trigonal SiBCP in P3m1, trigonal
functional: r2SCAN+rVV10
cell volume (4 atoms): 44.80 Å³

Ti6O in P-31m
functional: GFN1-xTB (tight binding)
cell volume: 110.8 Å³
number of formula units Z: 1

anti-CdCl2-type cesium oxide
functional: DFT-PBEsol
cell volume (hexagonal axes): 304.3 Å³
number of atoms in the cell: 9

Pd5PtSb2 in Pbam
functional: DFT-r2SCAN
cell volume: 261.1 Å³
number of formula units Z: 2
volume per atom: 16.32 Å³

tetragonal Cs3MoF7 in P4/mbm, tetragonal
functional: r2SCAN+U
cell volume (22 atoms): 461.3 Å³

NaWF6 in C2/m
functional: r2SCAN+U
cell volume: 266.7 Å³
number of formula units Z: 2
volume per atom: 16.67 Å³

hexagonal Nb4InC2O in P-6m2, hexagonal
functional: r2SCAN-L
cell volume (8 atoms): 110.4 Å³

hexagonal Zr6PtSi2 in P-62m, hexagonal
functional: rev-vdW-DF2
cell volume: 180.4 Å³
number of formula units Z: 1
volume per atom: 20.04 Å³

Ti3Co2Ni3 in P-62m
functional: DFT-PBEsol
cell volume (Z = 1): 98.86 Å³
volume per atom: 12.36 Å³

tetragonal Mn2Rh7Cu19 in P4/mmm, tetragonal
functional: DFT-PBE
cell volume: 357.3 Å³
number of atoms in the cell: 28
volume per atom: 12.76 Å³

monoclinic Ni5SnO4(BO3)2 in P21/c, monoclinic
functional: r2SCAN+U
cell volume (Z = 2): 350.3 Å³

TiHf2 in Cmmm
functional: DFT-r2SCAN
cell volume (12 atoms): 246.9 Å³
volume per atom: 20.57 Å³

trigonal Al2InGa9N12 in P31m, trigonal
functional: DFT-PBEsol
cell volume: 275.9 Å³
number of atoms in the cell: 24

hexagonal NbAgAu in P63/mmc, hexagonal
functional: MACE-MPA-0 (machine-learned potential)
cell volume: 104.6 Å³
number of atoms in the cell: 6

MoPtGe in P21/m
functional: DFT-r2SCAN
cell volume (Z = 2): 92.60 Å³

HfCoNiSi2 in I-4m2
functional: DFT-r2SCAN
cell volume: 133.3 Å³
number of formula units Z: 2

monoclinic Y2Ag2Se3S in Cm, monoclinic
functional: DFT (LDA)
cell volume: 371.4 Å³
number of formula units Z: 2

trigonal SnSi5Ge6 in P3m1, trigonal
functional: GFN1-xTB (tight binding)
cell volume (Z = 1): 286.3 Å³
volume per atom: 23.86 Å³

rhombohedral Zn2Cd2SeTe3 in R3m, rhombohedral
functional: Stillinger-Weber (force field)
cell volume (hexagonal axes, 24 atoms): 709.4 Å³

CsLiSnCl6 in P312
functional: OFR2
cell volume (9 atoms): 277.6 Å³

Na2MgSiS4 in I-42m
functional: DFT-r2SCAN
cell volume: 323.4 Å³
number of atoms in the cell: 16

Pb2Sn2ZnTe5 in P3m1
functional: DFT-PBEsol
cell volume (10 atoms): 319.3 Å³

TaNbC2 in R-3m
functional: DFT-r2SCAN
cell volume (hexagonal axes): 134.2 Å³
number of formula units Z: 3

tetragonal Cr2TiV2O10 in P42nm, tetragonal
functional: r2SCAN+U
cell volume: 297.6 Å³
number of atoms in the cell: 30
volume per atom: 9.920 Å³